First-principles data

Formula	Symmetry	Functional	Result
TlInCl2	Amm2	r²SCAN+rVV10 shifted to the HSE06 gap	theoretical onset above band gap 0.23 eV; onset of direct absorption at 10 per μm 3.16 eV; direct absorption at 589 nm 0.00 per μm; efficiency of an ideal solar cell 0.5 μm thick by direct absorption 15.1 %
FeK₂O₃	C2/c	r²SCAN+U shifted to the HSE06 gap	theoretical onset above band gap 0.00 eV; onset of direct absorption at 10 per μm 2.76 eV; direct absorption at 589 nm 0.00 per μm; efficiency of an ideal solar cell 0.5 μm thick by direct absorption 17.1 %
SnFrSb	P6₃mc	r²SCAN shifted to the HSE06 gap + SOC	theoretical onset above band gap 0.11 eV; onset of direct absorption at 10 per μm 1.63 eV; direct absorption at 589 nm 26 per μm; efficiency of an ideal solar cell 0.5 μm thick by direct absorption 3.4 %
ZrNp₂Rb₂S₆	C2/m	r²SCAN+rVV10 shifted to the HSE06 gap	theoretical onset above band gap 0.30 eV; onset of direct absorption at 10 per μm 1.58 eV; direct absorption at 589 nm 36 per μm; efficiency of an ideal solar cell 0.5 μm thick by direct absorption 24.1 %
Ga₂RaTe₄	I422	r²SCAN+rVV10 shifted to the HSE06 gap	theoretical onset above band gap 1.09 eV; onset of direct absorption at 10 per μm 2.60 eV; direct absorption at 589 nm 0.26 per μm; efficiency of an ideal solar cell 0.5 μm thick by direct absorption 8.9 %
FrNH₂	P2₁/m	r²SCAN shifted to the HSE06 gap	theoretical onset above band gap 0.32 eV; onset of direct absorption at 10 per μm 4.77 eV; direct absorption at 589 nm 0.00 per μm; efficiency of an ideal solar cell 0.5 μm thick by direct absorption 4.0 %
HgRu(SO4)2	P-1	r²SCAN shifted to the HSE06 gap	theoretical onset above band gap 0.17 eV; onset of direct absorption at 10 per μm 1.51 eV; direct absorption at 589 nm 24 per μm; efficiency of an ideal solar cell 0.5 μm thick by direct absorption 26.7 %
Na2Te2O7	Imma	r²SCAN shifted to the HSE06 gap	theoretical onset above band gap 0.55 eV; onset of direct absorption at 10 per μm 4.43 eV; direct absorption at 589 nm 0.00 per μm; efficiency of an ideal solar cell 0.5 μm thick by direct absorption 2.2 %
LaPtCl	R-3m	r²SCAN+rVV10 shifted to the HSE06 gap	theoretical onset above band gap 0.37 eV; onset of direct absorption at 10 per μm 1.78 eV; direct absorption at 589 nm 45 per μm; efficiency of an ideal solar cell 0.5 μm thick by direct absorption 20.6 %
C₁₂H₁₀BrCuN₆	P-1	r²SCAN+rVV10 shifted to the HSE06 gap	theoretical onset above band gap 0.08 eV; onset of direct absorption at 10 per μm 2.78 eV; direct absorption at 589 nm 0.00 per μm; efficiency of an ideal solar cell 0.5 μm thick by direct absorption 12.0 %
Sn₂SrBaSe₄	P2/m	r²SCAN+rVV10 shifted to the HSE06 gap	theoretical onset above band gap 0.50 eV; onset of direct absorption at 10 per μm 2.72 eV; direct absorption at 589 nm 1.2 per μm; efficiency of an ideal solar cell 0.5 μm thick by direct absorption 19.1 %
Cr₂MnK₂S₆	C2/m	r²SCAN shifted to the HSE06 gap	theoretical onset above band gap 0.16 eV; onset of direct absorption at 10 per μm 1.54 eV; direct absorption at 589 nm 13 per μm; efficiency of an ideal solar cell 0.5 μm thick by direct absorption 28.3 %
CaSr₂PN	P4/mmm	r²SCAN shifted to the HSE06 gap	theoretical onset above band gap 0.08 eV; onset of direct absorption at 10 per μm 2.42 eV; direct absorption at 589 nm 2.8 per μm; efficiency of an ideal solar cell 0.5 μm thick by direct absorption 27.6 %
MnK₄O₄	P-1	r²SCAN+U shifted to the HSE06 gap	theoretical onset above band gap 0.10 eV; onset of direct absorption at 10 per μm 3.76 eV; direct absorption at 589 nm 0.00 per μm; efficiency of an ideal solar cell 0.5 μm thick by direct absorption 9.4 %
NpRb₂I₄Cl₂	C2/m	r²SCAN+rVV10 shifted to the HSE06 gap	theoretical onset above band gap 0.25 eV; onset of direct absorption at 10 per μm 3.59 eV; direct absorption at 589 nm 0.00 per μm; efficiency of an ideal solar cell 0.5 μm thick by direct absorption 10.6 %
ScRbSe₄	P4/nbm	r²SCAN+rVV10 shifted to the HSE06 gap	theoretical onset above band gap 1.38 eV; onset of direct absorption at 10 per μm 2.39 eV; direct absorption at 589 nm 0.012 per μm; efficiency of an ideal solar cell 0.5 μm thick by direct absorption 4.9 %
NaTl2PaS4	P2/m	r²SCAN+rVV10 shifted to the HSE06 gap	theoretical onset above band gap 0.92 eV; onset of direct absorption at 10 per μm 3.20 eV; direct absorption at 589 nm 0.00 per μm; efficiency of an ideal solar cell 0.5 μm thick by direct absorption 7.0 %
ZnCs₂Po₂	Ibam	r²SCAN+rVV10 shifted to the HSE06 gap	theoretical onset above band gap 0.12 eV; onset of direct absorption at 10 per μm 2.89 eV; direct absorption at 589 nm 0.00 per μm; efficiency of an ideal solar cell 0.5 μm thick by direct absorption 16.1 %
AuPbRbS₂	Cmme	r²SCAN shifted to the HSE06 gap + SOC	theoretical onset above band gap 0.95 eV; onset of direct absorption at 10 per μm 2.58 eV; direct absorption at 589 nm 2.9 per μm; efficiency of an ideal solar cell 0.5 μm thick by direct absorption 11.9 %
Sn₂PbRb₂S₄	C2/m	r²SCAN+rVV10 shifted to the HSE06 gap	theoretical onset above band gap 0.08 eV; direct absorption at 589 nm 7.0 per μm; efficiency of an ideal solar cell 0.5 μm thick by direct absorption 30.5 %
AsSe₆IF₆	P2/c	r²SCAN+rVV10 shifted to the HSE06 gap	theoretical onset above band gap 0.07 eV; onset of direct absorption at 10 per μm 2.44 eV; direct absorption at 589 nm 0.00 per μm; efficiency of an ideal solar cell 0.5 μm thick by direct absorption 14.5 %
SbSiSe₃	R-3	r²SCAN+rVV10 shifted to the HSE06 gap	theoretical onset above band gap 0.41 eV; onset of direct absorption at 10 per μm 2.01 eV; direct absorption at 589 nm 16 per μm; efficiency of an ideal solar cell 0.5 μm thick by direct absorption 23.7 %
TiTl₂RbBr₆	P-1	r²SCAN+U+rVV10 shifted to the HSE06 gap	theoretical onset above band gap 1.16 eV; onset of direct absorption at 10 per μm 3.81 eV; direct absorption at 589 nm 0.00 per μm; efficiency of an ideal solar cell 0.5 μm thick by direct absorption 2.5 %
CuCs₂P	Cmcm	r²SCAN+rVV10 shifted to the HSE06 gap	theoretical onset above band gap 0.26 eV; onset of direct absorption at 10 per μm 2.21 eV; direct absorption at 589 nm 4.5 per μm; efficiency of an ideal solar cell 0.5 μm thick by direct absorption 21.6 %
KCsGeBr₄	I4mm	r²SCAN+rVV10 shifted to the HSE06 gap	theoretical onset above band gap 0.00 eV; direct absorption at 589 nm 11 per μm; efficiency of an ideal solar cell 0.5 μm thick by direct absorption 29.3 %
RuLiRbCl₆	P312	r²SCAN+rVV10 shifted to the HSE06 gap	theoretical onset above band gap 0.04 eV; onset of direct absorption at 10 per μm 1.84 eV; direct absorption at 589 nm 3.1 per μm; efficiency of an ideal solar cell 0.5 μm thick by direct absorption 13.6 %
Ce₂LaLiN₄	Cmcm	r²SCAN shifted to the HSE06 gap	theoretical onset above band gap 0.48 eV; onset of direct absorption at 10 per μm 2.52 eV; direct absorption at 589 nm 0.15 per μm; efficiency of an ideal solar cell 0.5 μm thick by direct absorption 13.8 %
VZrCa₂O₆	C2/m	r²SCAN+U shifted to the HSE06 gap	theoretical onset above band gap 0.39 eV; onset of direct absorption at 10 per μm 4.45 eV; direct absorption at 589 nm 0.00 per μm; efficiency of an ideal solar cell 0.5 μm thick by direct absorption 4.0 %
Sb₃AsS₆	Pmc2₁	r²SCAN+rVV10 shifted to the HSE06 gap	theoretical onset above band gap 0.19 eV; onset of direct absorption at 10 per μm 2.06 eV; direct absorption at 589 nm 12 per μm; efficiency of an ideal solar cell 0.5 μm thick by direct absorption 26.9 %
AuTlS	Pmma	r²SCAN+rVV10 shifted to the HSE06 gap	theoretical onset above band gap 1.03 eV; onset of direct absorption at 10 per μm 2.02 eV; direct absorption at 589 nm 12 per μm; efficiency of an ideal solar cell 0.5 μm thick by direct absorption 0.9 %
NaSbTeSe	R3m	r²SCAN+rVV10 shifted to the HSE06 gap	theoretical onset above band gap 0.39 eV; onset of direct absorption at 10 per μm 1.81 eV; direct absorption at 589 nm 20 per μm; efficiency of an ideal solar cell 0.5 μm thick by direct absorption 21.3 %
Rb₄IO₅	I4	r²SCAN shifted to the HSE06 gap	theoretical onset above band gap 0.13 eV; onset of direct absorption at 10 per μm 3.33 eV; direct absorption at 589 nm 0.00 per μm; efficiency of an ideal solar cell 0.5 μm thick by direct absorption 7.2 %